First-principles data

r2SCAN+rVV10 predicts that Cs$_{3}$SbO$_{4}$ (No. 62) has a volume of the unit cell of 793.3 Å³ and a number of formula units Z of 4.

DFT (r2SCAN) predicts that Sr2CrRuO6 (P4/mbm) has a volume of the unit cell (20 atoms) of 233.8 Å³.

DFT (r2SCAN) gives InNaRb$_{2}$F$_{6}$ (No. 87) (remark: doubtful) a volume of the unit cell (20 atoms) of 324.6 Å³ and a volume per atom of 16.23 Å³.

r2SCAN+rVV10 gives Rb2Ti2As2H (I4/mmm) a volume of the unit cell (14 atoms) of 307.9 Å³.

hybrid DFT (HSE06) predicts that Cu2MgGeSe4 (I-4) has a volume of the unit cell (16 atoms) of 366.6 Å³.

r2SCAN+U gives MnB2O4 (C2) a volume of the unit cell of 141.7 Å³, a number of formula units Z of 2 and a volume per atom of 10.12 Å³.

DFT (r2SCAN) predicts that monoclinic ZnB6N6 (Cm) has a volume of the unit cell of 1963 Å³, a number of atoms in the cell of 130 and a volume per atom of 15.10 Å³.

DFT (r2SCAN) gives InMnSc$_{2}$C (No. 123) a volume of the unit cell (5 atoms) of 84.45 Å³.

DFT-PBEsol gives GaAlN2 (P4/nmm) a volume of the unit cell of 70.99 Å³ and a number of atoms in the cell of 8.

Stillinger-Weber (force field) gives ZnS (No. 156) a volume of the unit cell (16 atoms) of 316.0 Å³.

DFT-PBEsol gives MoZr$_{2}$N$_{3}$ (No. 139) a volume of the unit cell (12 atoms) of 134.4 Å³.

DFT (r2SCAN) gives Pt4Cu (I4/mmm) a volume of the unit cell (10 atoms) of 145.6 Å³.

DFT (r2SCAN) predicts that cubic Laves phase Ir$_{2}$U (remark: doubtful) has a volume of the unit cell of 426.8 Å³ and a number of formula units Z of 8.

DFT-PBEsol gives ZrHfO4 (C2/m) a volume of the unit cell of 337.4 Å³ and a number of formula units Z of 4.

DFT (r2SCAN) predicts that NaYZnS$_{3}$O$_{12}$ (No. 161) has a volume of the unit cell (hexagonal axes) of 1547 Å³, a number of atoms in the cell of 108 and a volume per atom of 14.32 Å³.

DFT-PBEsol gives ZrTi$_{2}$N$_{3}$ (No. 139) a volume of the unit cell (12 atoms) of 123.4 Å³.